β1-ZnNi
functional: DFT-r2SCAN
interband ε2 (0.5 eV): 29
interband ε2 (0.75 eV): 19
interband ε2 (1 eV): 18
interband ε2 (1.25 eV): 20
interband ε2 (1.5 eV): 19
interband ε2 (2 eV): 13

VFe4Sn (F-43m)
functional: DFT-r2SCAN
interband ε2 (0.5 eV): 36
interband ε2 (0.75 eV): 44
interband ε2 (1 eV): 53
interband ε2 (1.25 eV): 52
interband ε2 (1.5 eV): 39
interband ε2 (2 eV): 25

Bi₃Pd₁₂Ca (P4/mmm)
functional: DFT-r2SCAN
interband ε2 (3 eV): 12
interband ε2 (5 eV): 6.6

Pd₅YCaP₂ (P4/mmm)
functional: DFT-r2SCAN
interband ε2 (3 eV): 9.3
interband ε2 (5 eV): 5.6

BeNb₂Ge (P2₁/m)
functional: DFT-r2SCAN
interband ε2 (3 eV): 15
interband ε2 (5 eV): 8.9

SrPtZn2 (R3m)
functional: DFT-r2SCAN
interband ε2 (0.5 eV): 63
interband ε2 (0.75 eV): 37
interband ε2 (1 eV): 33
interband ε2 (1.25 eV): 19
interband ε2 (1.5 eV): 14
interband ε2 (2 eV): 7.8

RuHoB₂ (Pnma)
functional: DFT-r2SCAN
interband ε2 (0.5 eV): 43
interband ε2 (0.75 eV): 22
interband ε2 (1 eV): 18
interband ε2 (1.25 eV): 19
interband ε2 (1.5 eV): 24
interband ε2 (2 eV): 23

GaCu₃ (I4/mmm)
functional: DFT-r2SCAN
interband ε2 (0.5 eV): 11
interband ε2 (0.75 eV): 9.3
interband ε2 (1 eV): 3.2
interband ε2 (1.25 eV): 3.0
interband ε2 (1.5 eV): 4.5
interband ε2 (2 eV): 6.2

ScAgAu2Al2 (P-3m1)
functional: DFT-r2SCAN
interband ε2 (0.5 eV): 51
interband ε2 (0.75 eV): 65
interband ε2 (1 eV): 34
interband ε2 (1.25 eV): 22
interband ε2 (1.5 eV): 20
interband ε2 (2 eV): 16

La3Ta2N6 (I4/mmm)
functional: DFT-r2SCAN
interband ε2 (3 eV): 4.5
interband ε2 (5 eV): 8.9

SnCa₂As₂ (P4/mbm)
functional: r²SCAN+rVV10
interband ε2 (0.5 eV): 50
interband ε2 (0.75 eV): 46
interband ε2 (1 eV): 21
interband ε2 (1.25 eV): 16
interband ε2 (1.5 eV): 12
interband ε2 (2 eV): 16

Pt₃Y₈Te₄S (R3̄m)
functional: r²SCAN+rVV10
interband ε2 (3 eV): 8.2
interband ε2 (5 eV): 8.4

Be₃Nb (R3̄m)
functional: DFT-r2SCAN
interband ε2 (3 eV): 20
interband ε2 (5 eV): 7.5

InSr₃O (P6₃/mmc)
functional: r²SCAN+rVV10
interband ε2 (0.5 eV): 20
interband ε2 (0.75 eV): 16
interband ε2 (1 eV): 8.9
interband ε2 (1.25 eV): 5.8
interband ε2 (1.5 eV): 9.1
interband ε2 (2 eV): 17

NaBaRh4P4 (Cmmm)
functional: DFT-r2SCAN
interband ε2 (0.5 eV): 26
interband ε2 (0.75 eV): 24
interband ε2 (1 eV): 21
interband ε2 (1.25 eV): 16
interband ε2 (1.5 eV): 12
interband ε2 (2 eV): 9.1

Zn₆CuPd (C2/m)
functional: DFT-r2SCAN
interband ε2 (0.5 eV): 46
interband ε2 (0.75 eV): 33
interband ε2 (1 eV): 32
interband ε2 (1.25 eV): 32
interband ε2 (1.5 eV): 26
interband ε2 (2 eV): 18

MoPbRbO₅ (C2/c)
functional: DFT-r2SCAN
interband ε2 (0.5 eV): 4.6
interband ε2 (0.75 eV): 0.77
interband ε2 (1 eV): 0.26
interband ε2 (1.25 eV): 0.12
interband ε2 (1.5 eV): 0.07
interband ε2 (2 eV): 0.05

Pd₅La (Cmmm)
functional: DFT-r2SCAN
interband ε2 (3 eV): 16
interband ε2 (5 eV): 10

3R graphite (C)
functional: r²SCAN+rVV10
interband ε2 (0.5 eV): 19
interband ε2 (0.75 eV): 13
interband ε2 (1 eV): 9.7
interband ε2 (1.25 eV): 8.0
interband ε2 (1.5 eV): 6.9
interband ε2 (2 eV): 5.7

BiMg₂N (R3̄m)
functional: DFT-r2SCAN
interband ε2 (3 eV): 8.9
interband ε2 (5 eV): 8.8

Sr2TiRh4As3 (P-4m2)
functional: DFT-r2SCAN
interband ε2 (0.5 eV): 53
interband ε2 (0.75 eV): 26
interband ε2 (1 eV): 24
interband ε2 (1.25 eV): 20
interband ε2 (1.5 eV): 15
interband ε2 (2 eV): 16

Pt₃NiSc₂ (Cmmm)
functional: DFT-r2SCAN
interband ε2 (0.5 eV): 23
interband ε2 (0.75 eV): 24
interband ε2 (1 eV): 31
interband ε2 (1.25 eV): 27
interband ε2 (1.5 eV): 28
interband ε2 (2 eV): 26

Y2RuZn2 (C2/m)
functional: DFT-r2SCAN
interband ε2 (3 eV): 12
interband ε2 (5 eV): 4.9

Ga₂IrMg₆ (P6̄2m)
functional: DFT-r2SCAN
interband ε2 (3 eV): 14
interband ε2 (5 eV): 3.1